First-principles data

manganese arsenide Mn4As3 in C2/m, (001) face, terminated by a half-occupied layer of Mn, with As, Mn, As, Mn and Mn beneath | r2SCAN | work function: 4.2 eV
Hf2MoSi2 in P4/mbm, (211) surface | r2SCAN | work function: 4.1 eV
Ho-Ag-Sn compound HoAgSn in P6_3mc, (10-12) face, terminated by a half-occupied layer of Ag, with Sn and 2 Ho beneath | r2SCAN | work function: 3.7 eV
lutetium nickel oxide LuNiO3 in Imma, (010) face, LuO-terminated, with O beneath | r2SCAN | work function: 3.4 eV
Ti-Nb-Ru-Al compound TiNb2Ru6Al3 in Immm, (001) face, 19.4-Å-thick slab | r2SCAN | work function: 4.6 eV
Ti3Co2Cu in P-3m1, (10-10) surface, 3.6 Å film | PBEsol | work function: 3.7 eV
Zr-Mn compound Zr6Mn7 in C2/m, (20-3) face | r2SCAN+rVV10 | work function: 3.7 eV
terbium cobalt boride TbCo3B2 in P6/mmm, (11-20) face, TbCoB2-terminated, with 2 Co beneath | r2SCAN | work function: 3.2 eV
Pt4S3Se5, N substituting for Se (site 4 of 5) in a sheet, 20% N | r2SCAN+D3(BJ)-ATM (remark: doubtful) | work function: 5.2 eV
magnesium rhodium silicide Mg2RhSi in P6_3/mmc, (0001) face | r2SCAN | work function: 2.6 eV
Nb-Rh-Co compound Nb2RhCo in P4/mmm, (110) face, 5.9-Å-thick slab | HSE06 | work function: 4.2 eV
Mg-Y-Ni-Ga compound MgYNi2Ga2 in P-3m1, (10-10) face, 7.2-Å-thick slab | PBEsol | work function: 4.0 eV
Sm-Re-Al compound Sm4Re3Al5 in P2_1/m, (100) face | r2SCAN | work function: 3.0 eV
Lu3P2Se in P-3m1, (10-13) surface | r2SCAN | work function: 3.3 eV
tungsten nitride W5N6 in P6_3/mcm, (21-30) face | r2SCAN | work function: 4.7 eV
Ba-Ag-Al-Sn compound Ba2Ag3AlSn4 in P-4m2, (100) face, BaAg2Sn2-terminated, with BaAgAlSn2 beneath | r2SCAN | work function: 3.7 eV
Sc-Mg-Pt-Ga compound ScMgPt2Ga4 in Amm2, (001) face, Sc-terminated, with 2 Ga beneath | r2SCAN | work function: 3.5 eV
Hf2NiSi2 in P4/mbm, (100) surface, 9.2 Å film | PBEsol | work function: 3.7 eV
tantalum vanadium molybdenum carbide TaV2Mo2C3 in I4/mmm, (110) face | PBEsol | work function: 4.4 eV
SrLaO in C2/m, (001) surface, ending in LaO over Sr, Sr, LaO and LaO | r2SCAN+rVV10 | work function: 2.3 eV
Ir-Co compound IrCo5 in P-62m, (10-10) face, 7.5-Å-thick slab | PBEsol | work function: 4.5 eV
Ti5Ru3 in P4/mmm, (110) surface, 6.5 Å film | r2SCAN+SOC | work function: 4.4 eV
Fe-Ga-Al compound Fe3GaAl2 in Pmmm, (001) face | r2SCAN | work function: 4.4 eV
Ba-Mg-Sn compound Ba2MgSn6 in P-3m1, (11-20) face, 10.4-Å-thick slab | vdW-DF | work function: 3.6 eV